DFT results

* Pb2Hg2STe3 (P3m1): TPSSh volume of the unit cell 304.7 Å³, number of formula units Z 1, volume per atom 38.08 Å³